Ca2GaNbO6 (space group I4/m) by HSE06 => volume of the conventional unit cell 230.0 Å³, number of atoms in the cell 20
ZrTeSe<sub>4</sub> (space group C2/m) by HSE06+D3(BJ) => conventional cell volume 299.0 Å³, number of atoms in the cell 12
Ni2ErB2 (space group C2/c, no. 15) by PBE => conventional cell volume (Z = 4) 244.8 Å³
CdBi2O6 (space group C2/m) by PBEsol => volume of the unit cell (18 atoms) 232.1 Å³
LuAP (LuAlO<sub>3</sub>) (space group R3c) by PBEsol => cell volume (hexagonal axes, Z = 6) 298.5 Å³
Ag<sub>3</sub>CuSn<sub>2</sub> (space group Immm) by PET-OMAD-S (machine-learned potential) => unit-cell volume (Z = 2) 225.5 Å³, volume per atom 18.80 Å³
Ba2Pt2Pd2Sb3 (space group I-4m2) by r2SCAN => unit cell volume (18 atoms) 461.2 Å³, volume per atom 25.62 Å³
Ga<sub>4</sub>GeSiS<sub>4</sub> (space group R3m) by r²SCAN+rVV10 => unit cell volume (hexagonal axes) 650.7 Å³, number of formula units Z 3, volume per atom 21.69 Å³
HgZnGaBi<sub>2</sub> (space group P2/m) by PET-OMat-S (machine-learned potential) => unit cell volume 146.8 Å³, number of atoms in the cell 5
Ti4MoCu3 (space group P4/mmm) by PBEsol => conventional cell volume (Z = 1) 115.3 Å³, volume per atom 14.41 Å³
Nb<sub>3</sub>W<sub>2</sub>Mo<sub>2</sub> (space group R-3m) by HISS => volume of the conventional unit cell (hexagonal axes) 342.3 Å³, number of formula units Z 3, volume per atom 16.30 Å³
SrNiZnGe<sub>2</sub> (space group I4mm) by BLYP => conventional cell volume (10 atoms) 209.5 Å³
Li<sub>2</sub>SeS (space group P6<sub>3</sub>mc) by PET-OMat-S (machine-learned potential) => unit cell volume 143.4 Å³, number of formula units Z 2
CuRh3Al4 (space group Im-3m) by PBEsol => conventional cell volume 210.0 Å³, number of formula units Z 2, volume per atom 13.12 Å³
PrCuO<sub>3</sub> (space group Pnma) by r²SCAN+U => volume of the conventional unit cell 250.6 Å³, number of atoms in the cell 20
Ba2CaBN3 (space group P4/mmm) by r2SCAN => cell volume (7 atoms) 133.0 Å³
Ba<sub>3</sub>PtAu<sub>2</sub>Sb<sub>3</sub> (space group R32) by HSE03 => conventional cell volume (hexagonal axes) 836.2 Å³, number of formula units Z 3
InGa<sub>2</sub>AsSb<sub>2</sub> (space group I-4m2) by MS-B86bl => volume of the conventional unit cell (Z = 2) 350.3 Å³
C<sub>16</sub>H<sub>10</sub>Cl<sub>2</sub>N<sub>2</sub>O<sub>4</sub> (space group P2<sub>1</sub>/c) by r²SCAN+rVV10 => unit-cell volume 701.1 Å³, number of formula units Z 2, volume per atom 10.31 Å³
silver chloride (AgCl) (space group P6<sub>3</sub>mc) by optB88-vdW => cell volume 109.3 Å³, number of atoms in the cell 4
gallium niobate (GaNbO<sub>4</sub>) (space group C2/m) by HSE06 => volume of the unit cell 297.0 Å³, number of atoms in the cell 24
NaPbBr<sub>2</sub>Cl (space group Cmcm) by r²SCAN+rVV10 => unit-cell volume (20 atoms) 549.0 Å³, volume per atom 27.45 Å³
Y<sub>4</sub>Ir<sub>4</sub>B<sub>7</sub> (space group P1) by r2SCAN => volume of the unit cell (Z = 1) 199.5 Å³
Hf<sub>2</sub>CN<sub>4</sub> (space group P-3m1) by HSE06 => unit cell volume (7 atoms) 85.05 Å³